* AuInCl4 (C2/c): r2SCAN+rVV10 formation energy -1.0 eV/atom
* orthorhombic TaW2MoC4 (Pmm2): r2SCAN elastic Debye temperature 629.9 K
* Li2InGa2 (R-3m), wavelength: 250, thickness: 10: PBE least plasma energy over polarisations 5.37 eV, reflectance at 250 nm 80 %, plasmonic quality −ε1/ε2 at 250 nm 2.92, lightness L* 89, redness a* -1, yellowness b* 1
* KLi3S2 (P-3m1): r2SCAN+rVV10 formation energy -1.4 eV/atom
* tetragonal Pb2OS (P4/nmm), (001) facet: DD-RSH-CAM, with the vacuum from r2SCAN+rVV10 surface ionisation energy by DD-RSH-CAM 4.76 eV, surface electron affinity by DD-RSH-CAM 2.59 eV
* TaSi2C3 (I-4m2): PBEsol elastic constant C33 319.8 GPa, elastic constant C44 79.09 GPa, Poisson's ratio (Hill average) 0.331, longitudinal speed of sound in a polycrystal 6.993 km/s, transverse speed of sound in a polycrystal 3.516 km/s, elastic Debye temperature 519.0 K
* Y3Rh2Si3 (Cmcm): r2SCAN density 6.04 g/cm³, energy above competing phases 5 meV/atom, cohesive energy 5.71 eV/atom, states at Fermi level 0.47 per eV per atom
* B2 RhGa: r2SCAN calculated band gap 0.0 eV
* orthorhombic LiTlSe (Pnma): HSE06+D3 formation energy -0.9 eV/atom
* trigonal YCuZnP2 (P3m1): PBE volume 18 Å³/atom
* tetragonal NiRu (P4/mmm): r2SCAN lowest optical phonon at the zone centre (negative if imaginary) 184.3 cm⁻¹, resistivity from phonons at 300 K (in the basal plane) 10.14 μΩ cm, resistivity from phonons at 300 K (along c) 11.19 μΩ cm, electron-phonon coupling constant λ 0.526, electrons' mean free path at 300 K 4.678 nm
* tetragonal ScInN2 (P4/nmm): MACE-MPA-0 (machine-learned potential) lowest optical phonon at the zone centre (negative if imaginary) 103.1 cm⁻¹